{"formula": "orthorhombic F2Ga2O4Si", "sg": "Pnma", "xc": "r²SCAN", "average electron effective mass [m_e]": 0.41}
{"formula": "W3B2", "sg": "P4/mbm", "xc": "r²SCAN", "V/N [Å³/atom]": 11.5}
{"formula": "orthorhombic Ca2La", "sg": "Cmcm", "xc": "r²SCAN", "shear modulus G [GPa]": 11.5, "Young's modulus [GPa]": 28.9, "Poisson coefficient": 0.26, "mass per unit volume [g/cm³]": 2.94, "bulk modulus under hydrostatic loading [GPa]": 19.7, "universal anisotropy factor AU": 0.20}
{"formula": "(100)-oriented tetragonal In3Ni surface", "sg": "P42/mnm", "case": "16.9 Å thick", "xc": "HSE", "N(E) within ~0.2 eV of EF [states/eV per atom]": 0.365}
{"formula": "tetragonal AlCuFeS4", "sg": "P4122", "xc": "r²SCAN", "shortest Cu–S distance [angstrom]": 2.24, "shortest Fe–S distance [angstrom]": 2.32, "shortest Al–S distance [angstrom]": 2.39}
{"formula": "YTe on a β-Ga2O3(001) substrate", "xc": "r2SCAN with HSE06 band edges", "remark": "this method failed its lab check", "φBn [eV]": 0.01, "φBp [eV]": 4.18}
{"formula": "ZnC8O4F4·4H2O", "sg": "P-1", "case": "holes", "xc": "HSE06 with spin–orbit coupling", "remark": "The holes are so heavy that they may hop rather than move in bands, which the calculation assumes", "thermopower at 900 K for a doping level of 1e+18 cm⁻³ [uV/K]": 773, "thermopower at 900 K for a doping level of 1e+19 cm⁻³ [uV/K]": 575, "thermopower at 900 K for a doping level of 1e+20 cm⁻³ [uV/K]": 376, "thermopower at 900 K for a doping level of 1e+21 cm⁻³ [uV/K]": 168}
{"formula": "rhombohedral AsAuSi", "sg": "R3m", "xc": "r²SCAN", "ΔEf [eV atom⁻¹]": -0.10}
{"formula": "CuHgUI6", "sg": "C2", "xc": "r2SCAN+rVV10", "net magnetization [μ_B/atom]": 0.00}
{"formula": "rhombohedral GeTe", "case": "Te-on-Ge antisite (TeGe), under the most favorable growth conditions for the defect", "xc": "r2SCAN+rVV10 with HSE06 band edges", "remark": "further charges may be stable", "defect formation energy at mid-gap [eV]": 1.12}
{"formula": "monoclinic O5Ta2", "sg": "Cm", "case": "interstitial Ta (Ta_i), under the most favorable growth conditions for the defect", "xc": "r2SCAN with HSE06 band edges", "remark": "further charges may be stable", "energy of formation for net charge +5 with the electron chemical potential at the VBM [eV]": -13.33, "energy of formation for net charge +4 with the electron chemical potential at the VBM [eV]": -9.66, "energy of formation for net charge +3 with the electron chemical potential at the VBM [eV]": -6.04, "energy of formation for net charge +1 with the electron chemical potential at the VBM [eV]": 2.14}
{"formula": "Pca21 HfO2(110) on P3121 Te(10-10)", "xc": "r2SCAN+rVV10 with HSE06 band edges", "valence band offset ΔEv (positive if lower in the substrate) [eV]": -2.75, "conduction band offset ΔEc (positive if lower in the substrate) [eV]": 2.88}